Simulation summary

L21 ScCu2Al by r2SCAN meta-GGA -> conventional cell volume 233.6 Å³, number of formula units Z 4
trigonal Li7RuBi (space group P3m1) by GGA-PBEsol -> conventional cell volume 143.2 Å³, number of formula units Z 1, volume per atom 15.91 Å³
orthorhombic NaGdTiO4 (space group Pnma) by r2SCAN+U -> conventional cell volume (Z = 4) 409.6 Å³
cubic RhAu7 (space group Fm-3m) by r2SCAN meta-GGA -> conventional cell volume 544.6 Å³, number of atoms in the cell 32, volume per atom 17.02 Å³
Be2Sn2P3Bi (space group C2) by vdW-DF2 -> conventional cell volume 385.9 Å³, number of atoms in the cell 16
RbFe2O4 (space group P6322) by r2SCAN+U -> conventional cell volume 241.6 Å³, number of formula units Z 2
L10 FeNi by GGA-PBE -> conventional cell volume (2 atoms) 22.77 Å³, volume per atom 11.38 Å³
monoclinic MgTiO3 (space group C2/m) by GGA-PBE -> conventional cell volume (Z = 4) 227.9 Å³, volume per atom 11.39 Å³
monoclinic TaNbPd10 (space group C2/m) by HSE06 hybrid DFT -> conventional cell volume 363.1 Å³, number of formula units Z 2
monoclinic BaMnO(PO4) (space group C2/m) by r2SCAN+U -> conventional cell volume (Z = 4) 468.8 Å³
tetragonal Pd2Co3 (space group I4/mmm) by PET-OMat-S (machine-learned potential) -> conventional cell volume (Z = 2) 127.4 Å³
Sr2CaGeH2 (space group Cmcm) by r2SCANh -> conventional cell volume 571.4 Å³, number of atoms in the cell 24
tetragonal MnCu (space group P4/mmm) by SevenNet-l3i5 (machine-learned potential) (remark: doubtful: it relaxed to a cell whose proportions differ from the given one's by over 8%) -> conventional cell volume (Z = 1) 26.56 Å³
Sc3Ti5N8 (space group R-3m) by r2SCAN meta-GGA -> conventional cell volume (hexagonal axes, 48 atoms) 483.8 Å³
rhombohedral KIn2TiCl6 (space group R3) by GGA-PBEsol -> conventional cell volume (hexagonal axes) 863.5 Å³, number of formula units Z 3
Al (space group Fm-3m) by EAM (force field) -> conventional cell volume 66.43 Å³, number of atoms in the cell 4
trigonal ZrSn3SSe7 (space group P3m1) by r2SCAN+D3(BJ) -> conventional cell volume (Z = 1) 307.9 Å³
orthorhombic TiMoAs2 (space group Pmc2_1) by PET-OMat-S (machine-learned potential) -> conventional cell volume 134.7 Å³, number of atoms in the cell 8, volume per atom 16.84 Å³
rhombohedral LaNiRu2Ga4 (space group R-3m) by r2SCAN meta-GGA -> conventional cell volume (hexagonal axes) 406.1 Å³, number of formula units Z 3
tetragonal PbTiO3 (space group P4mm) by r2SCAN meta-GGA -> conventional cell volume (Z = 1) 65.17 Å³
orthorhombic NiPtAl (space group Pnma) by HSE06 hybrid DFT -> conventional cell volume 155.5 Å³, number of formula units Z 4
GdScO3 (space group Pnma) by optB86b-vdW -> conventional cell volume (20 atoms) 249.8 Å³, volume per atom 12.49 Å³
barium monoferrite (BaFe2S4) (space group I4/m) by GGA-PBE -> conventional cell volume (Z = 2) 313.7 Å³
orthorhombic MgPdPt (space group Pnma) by r2SCAN meta-GGA -> conventional cell volume (Z = 4) 186.2 Å³
monoclinic As2OSe2 (space group P2_1) by PBEsol+D3(BJ) (remark: doubtful: this method may have relaxed the cell to another structure than the given one) -> conventional cell volume (Z = 2) 193.4 Å³, volume per atom 19.34 Å³
Sr2ScTaO6 (space group P4/mmm) by r2SCAN meta-GGA -> conventional cell volume 133.8 Å³, number of formula units Z 1, volume per atom 13.38 Å³
cubic MgV2S4 (space group Fd-3m) by r2SCAN+rVV10 -> conventional cell volume (56 atoms) 1066 Å³
hexagonal ScTiAl6 (space group P-6m2) by PET-OMat-S (machine-learned potential) -> conventional cell volume 132.7 Å³, number of atoms in the cell 8, volume per atom 16.59 Å³
rhombohedral RbBiSTe (space group R3m) by GGA-PBEsol -> conventional cell volume (hexagonal axes) 390.8 Å³, number of atoms in the cell 12
CsBaCrH6 (space group P3m1) by r2SCAN meta-GGA -> conventional cell volume (9 atoms) 144.7 Å³, volume per atom 16.08 Å³
BaIr2B2 (space group I4/mmm) by r2SCAN meta-GGA -> conventional cell volume (Z = 2) 177.7 Å³
rhombohedral Sc3Hg2N2 (space group R-3m) by r2SCAN meta-GGA -> conventional cell volume (hexagonal axes, Z = 3) 332.8 Å³, volume per atom 15.85 Å³